DFT results

## BaPd2In9 (P6/mmm)
DFT-r2SCAN results
ε′(633 nm): -20
ε_2 at 633 nm: 24

## Y2Pd3GaSi4 (P-4m2)
DFT-r2SCAN results
ε′(633 nm): 2.9
ε_2 at 633 nm: 18